{"compound": "CaAgSeBr", "space_group": "R-3m", "method": "r²SCAN + SOC", "r2SCAN Eg w/ SOC [eV]": 2.02}
{"compound": "La2CdO2Se2", "space_group": "P4_2/nmc", "method": "r²SCAN + SOC", "r2SCAN Eg w/ SOC [eV]": 2.46, "measured": "band gap 3.3 eV (tetragonal, approximate)"}